{"formula": "Ta2MoSe4Te2", "sg": "P3m1", "xc": "rVV10", "unit cell volume (Z = 1) [Å³]": 222.4}
{"formula": "ReCo₂Si", "sg": "Fm3̄m", "xc": "SevenNet-0 (machine-learned potential)", "volume of the unit cell (16 atoms) [Å³]": 187.8}
{"formula": "W₂GeC", "sg": "P6₃/mmc", "xc": "r2SCAN+SOC", "unit-cell volume (8 atoms) [Å³]": 106.4}
{"formula": "In5AsP2SO2", "sg": "Pmm2", "xc": "PBEsol", "volume of the unit cell (Z = 1) [Å³]": 272.5}
{"formula": "TlAuBr₃", "sg": "Cmc2₁", "xc": "r2SCAN+rVV10", "unit-cell volume (Z = 4) [Å³]": 629.4}
{"formula": "CdPt5Sb", "sg": "P4/mmm", "xc": "PBEsol", "conventional cell volume [Å³]": 120.0, "number of atoms in the cell": 7}
{"formula": "BaCaZr8(PO4)12", "sg": "P-1", "xc": "r2SCAN", "cell volume V (70 atoms) [Å³]": 1033}
{"formula": "spinel CuRh₂S₄", "xc": "HSEsol", "cell volume [Å³]": 914.5, "number of atoms in the cell": 56}
{"formula": "BaSrO₄", "sg": "Cmmm", "xc": "PBEsol", "conventional cell volume [Å³]": 179.1, "number of atoms in the cell": 12}
{"formula": "Ti₂As", "sg": "P6̄2m", "xc": "PET-MAD-S 1.6 (machine-learned potential)", "unit cell volume (Z = 3) [Å³]": 144.1, "volume per atom [Å³]": 16.01}
{"formula": "Ni₂Ge₃O₈", "sg": "C2/m", "xc": "r2SCAN+rVV10", "cell volume (Z = 2) [Å³]": 261.3}
{"formula": "CaB₂C₂", "sg": "I4/mcm", "xc": "r2SCAN", "unit cell volume [Å³]": 210.8, "number of formula units Z": 4}
{"formula": "CsHSe", "sg": "P1̄", "xc": "r2SCAN", "unit-cell volume (Z = 2) [Å³]": 205.8}
{"formula": "Nb₆PdGa", "sg": "Pm3̄", "xc": "HSE03", "volume of the conventional unit cell [Å³]": 137.1, "number of atoms in the cell": 8, "volume per atom [Å³]": 17.13}
{"formula": "Sc₅FePd₄", "sg": "P4/mmm", "xc": "SevenNet-l3i5 (machine-learned potential)", "conventional cell volume (10 atoms) [Å³]": 176.1, "volume per atom [Å³]": 17.61}
{"formula": "GeAsP", "sg": "P2₁", "xc": "r2SCAN+rVV10", "unit cell volume (Z = 2) [Å³]": 134.8}
{"formula": "Cs₂BiClF₄", "sg": "Amm2", "xc": "r2SCAN", "volume of the unit cell [Å³]": 378.1, "number of atoms in the cell": 16}
{"formula": "B2 CoGa", "xc": "r2SCAN+rVV10", "conventional cell volume (2 atoms) [Å³]": 22.81, "volume per atom [Å³]": 11.41}
{"formula": "TiVCrFe", "sg": "P4mm", "xc": "r2SCAN", "unit cell volume (4 atoms) [Å³]": 53.00}
{"formula": "MnVF6", "sg": "R-3", "xc": "PET-OMat-S (machine-learned potential)", "volume of the unit cell (hexagonal axes) [Å³]": 356.9, "number of atoms in the cell": 24}
{"formula": "Fe2NiPt", "sg": "P4/mmm", "xc": "MACE-MPA-0 (machine-learned potential)", "volume of the conventional unit cell [Å³]": 51.28, "number of atoms in the cell": 4}
{"formula": "VInF₃", "sg": "Pm3̄m", "xc": "HSE06", "unit-cell volume [Å³]": 74.48, "number of formula units Z": 1}
{"formula": "Zr4AsTe5", "sg": "Cm", "xc": "r2SCAN+rVV10", "cell volume [Å³]": 549.0, "number of atoms in the cell": 20}
{"formula": "In₂BiSe₃S", "sg": "C2/m", "xc": "r2SCAN", "unit-cell volume [Å³]": 801.9, "number of formula units Z": 4}
{"formula": "HfCd", "sg": "P4/nmm", "xc": "PET-MAD-S 1.6 (machine-learned potential)", "cell volume [Å³]": 84.78, "number of formula units Z": 2}
{"formula": "Pt2Ni3Al5", "sg": "P4/mmm", "xc": "r2SCAN", "unit cell volume [Å³]": 128.1, "number of atoms in the cell": 10}
{"formula": "Ba₆Co₂₅S₂₇", "sg": "P1̄", "xc": "r2SCAN", "conventional cell volume (Z = 1) [Å³]": 1054}
{"formula": "K₆Zn₃O", "sg": "C2/m", "xc": "MACE-MPA-0 (machine-learned potential)", "volume of the conventional unit cell [Å³]": 764.3, "number of atoms in the cell": 20}
{"formula": "B2 PdCu", "sg": "Pm-3m", "xc": "LDA", "volume of the conventional unit cell [Å³]": 25.27, "number of formula units Z": 1}
{"formula": "C₂H₆Se₆", "sg": "P2₁/c", "xc": "PET-OMAD-S+D3(BJ) (machine-learned potential)", "unit cell volume [Å³]": 422.1, "number of atoms in the cell": 28}
{"formula": "Ta₂OsB₂", "sg": "Cmmm", "xc": "PBE", "cell volume V [Å³]": 119.6, "number of formula units Z": 2}
{"formula": "B8P6SbAs", "sg": "Amm2", "xc": "PET-OMAD-S (machine-learned potential)", "volume of the conventional unit cell [Å³]": 398.3, "number of formula units Z": 2, "volume per atom [Å³]": 12.45}